Simulation summary

Fe6GaMg (P4/mmm) by HSE12s (remark: doubtful: it relaxed to a cell whose proportions differ from the given one's by over 8%) -> volume of the conventional unit cell (8 atoms) 112.8 Å³
cubic VC by WC -> volume of the conventional unit cell (8 atoms) 70.44 Å³
double perovskite Ba2CaMoO6 by r²SCAN -> volume of the conventional unit cell (Z = 4) 590.8 Å³
CeAu2In (Fm-3m, No. 225) by optPBE-vdW -> volume of the conventional unit cell (Z = 4) 366.5 Å³